Computed values

LDA predicts that SbAl3N4 [P-43m] has a cell volume V (8 atoms) of 96.05 Å³ and a volume per atom of 12.01 Å³.
r2SCAN predicts that HfKCsCl6 [F-43m, No. 216] has a unit cell volume of 1087 Å³ and a number of atoms in the cell of 36.
SevenNet-l3i5 (machine-learned potential) predicts that Zr2CaBaO6 [Amm2, No. 38] has a volume of the conventional unit cell of 301.1 Å³ and a number of formula units Z of 2.
PBEsol gives CdHg2Se2Te [Imm2] a unit cell volume (12 atoms) of 365.5 Å³.
PBEsol gives ZnBeS2 [Pmn2_1, No. 31] a conventional cell volume of 132.2 Å³ and a number of formula units Z of 2.
RPBE gives cubic double perovskite barium zinc tungstate a cell volume V of 569.2 Å³ and a number of atoms in the cell of 40.
PBEsol gives Mg2Si2P3Bi [C2, No. 5] a cell volume V (16 atoms) of 368.0 Å³ and a volume per atom of 23.00 Å³.
LDA predicts that Ge2SSe [Pmn2_1, No. 31] has a unit-cell volume (8 atoms) of 161.4 Å³.
r²SCAN+D3(BJ)-ATM+SOC gives ZnCaSi [I4_1md, No. 109] a unit cell volume (Z = 4) of 249.1 Å³.
r2SCAN predicts that Pt2Pd2Fe3 [C2/m, No. 12] has a unit-cell volume of 197.0 Å³ and a number of formula units Z of 2.
r2SCAN gives YZn4Ga2 [Cmmm] a unit cell volume (14 atoms) of 236.3 Å³.
MACE-MPA-0 (machine-learned potential) predicts that Cr2CuS2Te2 [Cm, No. 8] has a unit cell volume (28 atoms) of 586.4 Å³.